monoclinic KZnAsSe₃ (P2₁/m); r2SCAN+rVV10 shifted to the HSE06 gap; calculated blueshift of the absorption onset from the bandgap: 0.37 eV; direct absorption onset at α = 10 μm⁻¹: 2.45 eV; direct absorption coefficient at 589 nm: 0.00 per μm; ideal PCE at 0.5 μm absorber thickness (direct transitions only): 15.4 %
Ba2AgAl2 (C2/c); r²SCAN; electric field gradient V_zz at Ba: 11.6 ×10²¹ V/m²; asymmetry parameter of the electric field gradient at Ba: 0.88; modulus of the barium nuclear quadrupole coupling e²Qq/h: 66.2 MHz; Ba NQR frequency ν_NQR (highest line): 37.1 MHz; electric field gradient V_zz at Ag: 8.65 ×10²¹ V/m²; asymmetry parameter of the electric field gradient at Ag: 0.78
hexagonal Sc₃Zr₃RuTe₂ (P6̄2m); r²SCAN; L* (CIELAB colour): 74; a*: 3; color parameter b*: 5; C* value in CIELAB color space: 6
orthorhombic BaCuSO (Pmmm), -0.75% uniaxial deformation along [001]; vdW-DF3-opt2; calculated VBM–CBM gap: 0.00 eV